Calculated properties

r2SCAN+rVV10 gives hexagonal EuAu3(CN)6·3H2O (P63/mcm) a log moment slope with log volume of -0.01 and a hydrostatic bulk modulus of 29.2 GPa.